DFT results

Task: estimate the DFT-r2SCAN result for orthorhombic Nd2Cu2O5 [Pbam] (for T = 300 K).
Answer: lattice contribution to the thermal conductivity 2.7 W/m-K, isotope-pure lattice thermal conductivity (LTC) 2.7 W/m-K, lattice thermal conductivity at a grain size of 100 nm 2.3 W/m-K, thermal diffusivity α (lattice only) 0.94 mm²/s, volumetric heat capacity at constant volume 2.88 MJ/(m³ K) and heat-capacity-weighted anharmonic linewidth (% of frequency) 4.5

Q: What does DFT-r2SCAN give for rhombohedral Cu2Cr3HfSe8 [R-3m] (for T = 600 K) (remark: metallic, and in good metals electrons carry most of the heat; the lattice part leaves out scattering by electrons, so may be too high)?
A: The κL,a is 2.6 W/m-K, the κ_lat (b axis) is 2.6 W/m-K and the LTC along the c-axis is 2.1 W/m-K.

Q: What does r²SCAN+U give for orthorhombic Bi12FeO20 [I222] (for T = 300 K)?
A: The κL,a is 0.84 W/m-K, the κ_lat (b axis) is 0.86 W/m-K and the LTC along the c-axis is 0.91 W/m-K.

Task: estimate the DFT-r2SCAN result for tetragonal silver lanthanum double molybdate (LaAgMo2O8) [I-4] (for T = 300 K).
Answer: κL,a 1.8 W/m-K, κ_lat (b axis) 1.8 W/m-K and LTC along the c-axis 1.5 W/m-K

Q: What does DFT-r2SCAN give for monoclinic Ba3SrRu2O9 [C2/c] (for T = 300 K)?
A: The lattice contribution to the thermal conductivity is 0.81 W/m-K, the isotope-pure lattice thermal conductivity (LTC) is 0.82 W/m-K, the lattice thermal conductivity at a grain size of 100 nm is 0.79 W/m-K, the thermal diffusivity α (lattice only) is 0.37 mm²/s, the volumetric heat capacity at constant volume is 2.19 MJ/(m³ K) and the heat-capacity-weighted anharmonic linewidth (% of frequency) is 6.0.

Task: estimate the r²SCAN+U result for MgMnV(PO4)2F2 [P-1] (at 600 K).
Answer: κL,a 2.6 W/m-K, κ_lat (b axis) 3.9 W/m-K and LTC along the c-axis 3.1 W/m-K

Task: estimate the DFT-r2SCAN result for Ca2MnGaS5 [Cmc21] (at 600 K).
Answer: lattice contribution to the thermal conductivity 1.3 W/m-K, isotope-pure lattice thermal conductivity (LTC) 1.3 W/m-K, lattice thermal conductivity at a grain size of 100 nm 1.2 W/m-K, thermal diffusivity α (lattice only) 0.69 mm²/s, volumetric heat capacity at constant volume 1.94 MJ/(m³ K) and heat-capacity-weighted anharmonic linewidth (% of frequency) 4.7

Q: What does r²SCAN+rVV10 give for CrMo2Se4S2 [Pc] (at 300 K) (remark: metallic, and in good metals electrons carry most of the heat; the lattice part leaves out scattering by electrons, so may be too high)?
A: The lattice contribution to the thermal conductivity is 31 W/m-K, the isotope-pure lattice thermal conductivity (LTC) is 34 W/m-K, the lattice thermal conductivity at a grain size of 100 nm is 14 W/m-K, the thermal diffusivity α (lattice only) is 16 mm²/s, the volumetric heat capacity at constant volume is 1.92 MJ/(m³ K) and the heat-capacity-weighted anharmonic linewidth (% of frequency) is 0.38.

Q: What does DFT-r2SCAN give for monoclinic Na2BeGeO4 [P21/c] (for T = 600 K)?
A: The lattice contribution to the thermal conductivity is 2.1 W/m-K, the isotope-pure lattice thermal conductivity (LTC) is 2.1 W/m-K, the lattice thermal conductivity at a grain size of 100 nm is 1.9 W/m-K, the thermal diffusivity α (lattice only) is 0.65 mm²/s, the volumetric heat capacity at constant volume is 3.29 MJ/(m³ K) and the heat-capacity-weighted anharmonic linewidth (% of frequency) is 5.8.

Task: estimate the r²SCAN+rVV10 result for monoclinic ordered SnTe0.5Se1.5 [Pm] (for T = 300 K).
Answer: κL,a 0.97 W/m-K, κ_lat (b axis) 5.7 W/m-K and LTC along the c-axis 5.9 W/m-K

Task: estimate the DFT-r2SCAN result for monoclinic Al4GeO8 [C2/m] (for T = 600 K).
Answer: lattice contribution to the thermal conductivity 12 W/m-K, isotope-pure lattice thermal conductivity (LTC) 12 W/m-K, lattice thermal conductivity at a grain size of 100 nm 9.1 W/m-K, thermal diffusivity α (lattice only) 3.3 mm²/s, volumetric heat capacity at constant volume 3.69 MJ/(m³ K) and heat-capacity-weighted anharmonic linewidth (% of frequency) 2.0

Q: What does DFT-r2SCAN give for cubic ZrRhBi [F-43m] (for T = 600 K)?
A: The lattice contribution to the thermal conductivity is 6.1 W/m-K, the isotope-pure lattice thermal conductivity (LTC) is 6.2 W/m-K, the lattice thermal conductivity at a grain size of 100 nm is 3.9 W/m-K, the thermal diffusivity α (lattice only) is 3.3 mm²/s, the volumetric heat capacity at constant volume is 1.87 MJ/(m³ K) and the heat-capacity-weighted anharmonic linewidth (% of frequency) is 1.2.

Q: What does DFT-r2SCAN give for orthorhombic calcium gallium sulfide (CaGa2S4) [Fddd] (for T = 600 K)?
A: The lattice contribution to the thermal conductivity is 1.2 W/m-K, the isotope-pure lattice thermal conductivity (LTC) is 1.2 W/m-K, the lattice thermal conductivity at a grain size of 100 nm is 1.0 W/m-K, the thermal diffusivity α (lattice only) is 0.68 mm²/s, the volumetric heat capacity at constant volume is 1.82 MJ/(m³ K) and the heat-capacity-weighted anharmonic linewidth (% of frequency) is 4.7.

Q: What does DFT-r2SCAN give for monoclinic NaGeTaO5 [C2/c] (for T = 300 K)?
A: The κL,a is 2.2 W/m-K, the κ_lat (b axis) is 1.9 W/m-K and the LTC along the c-axis is 3.3 W/m-K.

Task: estimate the DFT-r2SCAN result for zircon-type holmium(III) arsenate (for T = 600 K).
Answer: lattice contribution to the thermal conductivity 5.4 W/m-K, isotope-pure lattice thermal conductivity (LTC) 5.4 W/m-K, lattice thermal conductivity at a grain size of 100 nm 4.0 W/m-K, thermal diffusivity α (lattice only) 1.9 mm²/s, volumetric heat capacity at constant volume 2.91 MJ/(m³ K) and heat-capacity-weighted anharmonic linewidth (% of frequency) 2.9

Q: What does r²SCAN+U give for GaCrMoO6 [P42nm] (at 600 K)?
A: The κL,a is 4.6 W/m-K, the κ_lat (b axis) is 4.6 W/m-K and the LTC along the c-axis is 4.1 W/m-K.